1. orthorhombic Ge2WO7 (#20): r²SCAN+rVV10 net moment per formula unit 0.00 μB